DFT results

clogauite-12H (PbBi4Te4S3) by optB86b-vdW => energy of formation -0.4 eV/atom
LiSbSe2 (R-3m) by r2SCAN+rVV10 => energy of formation -0.7 eV/atom
Ra3CoScO6 (I4mm) by r2SCAN meta-GGA => energy of formation -2.6 eV/atom
LiGaSi2O6 clinopyroxene (C2/c) by HSE06 hybrid DFT => energy of formation -2.6 eV/atom
Li2ZrBr4Cl2 (Cc) by r2SCAN meta-GGA => energy of formation -1.8 eV/atom
Ba2PtO2 (I4/m), spin-unpolarized by HSE06 hybrid DFT => energy of formation -1.5 eV/atom
Ba2SiSe4 (P2_1/m) by HSEsol => energy of formation -1.7 eV/atom
Sr2VReO6 (I4/mmm) by r2SCAN meta-GGA => energy of formation -2.7 eV/atom
YbCoC2 (Amm2) by r2SCAN meta-GGA => energy of formation -0.3 eV/atom
TlCu3Te3 (Immm) by r2SCAN+rVV10 => energy of formation -0.1 eV/atom
KLiMnO3 (C2/m) by r2SCAN+U => energy of formation -1.9 eV/atom
Ti2HfCN2 (I4/mmm) by optB86b-vdW => energy of formation -1.6 eV/atom